[r2SCAN meta-GGA] ZnTeO4 (C2/c): vibrational entropy (50 K) = 10.8 J/(mol K), vibrational entropy (100 K) = 31.8 J/(mol K), vibrational entropy (200 K) = 76.8 J/(mol K), vibrational entropy (298 K) = 116.4 J/(mol K), vibrational entropy (600 K) = 204.6 J/(mol K), vibrational entropy (1000 K) = 276.6 J/(mol K)
[r2SCAN meta-GGA] Cr₃Sn₂Se₈ (No. 12): vibrational entropy (50 K) = 56 J/(mol K), vibrational entropy (100 K) = 169 J/(mol K), vibrational entropy (200 K) = 350 J/(mol K), vibrational entropy (298 K) = 469 J/(mol K), vibrational entropy (600 K) = 690 J/(mol K), vibrational entropy (1000 K) = 854 J/(mol K)